First-principles data

formula	symmetry	system	functional	remark	result
La4O5S	P-3m1	-	r²SCAN	-	net magnetic moment μ 0.00 μB per atom
WS$_{2}$–MoS$_{2}$ alloy (40% MoS$_{2}$) doped with Nb to 10^20.55 cm⁻³, grown at 800 °C, anion share 0.85 and a hydrogen partial pressure of 10^−2 bar, with a post-growth anneal at 500 °C	-	-	VASP (PBEsol with hybrid band edges)	hydrogen from H2 or its compound with the anion, whichever gives it the lower chemical potential	log₁₀ of the free-hole density n$_{h}$ in cm⁻³ 20.55; log₁₀ solid solubility (cm⁻³) 20.42; supersaturation (μ − μ$_{sat}$) 0.175 eV
hexagonal SmIr$_{3}$B$_{2}$	P6/mmm	-	r²SCAN	-	volume 13.6 Å³/atom
tetragonal PdPt$_{4}$PbGe	P4/mmm	-	r²SCAN	-	volume 16.8 Å³/atom
cubic ThRhH$_{6}$	F$\bar{4}$3m	-	PBEsol with the coupling to phonons	-	electronic specific heat coefficient γ 4.45 mJ/(mol K²)
trigonal ZnAl$_{2}$	P$\bar{3}$m1	(10$\bar{1}$0) face, 7.3 Å film	GGA-PBEsol	-	theoretical bandgap 0.00 eV
MnBe2B2	Immm	no spin	r²SCAN	-	volume 7.6 Å³/atom
orthorhombic LaBN$_{2}$	Cmc2$_{1}$	-	HSE	-	theoretical smallest valence-to-conduction band separation at the same k-point 3.25 eV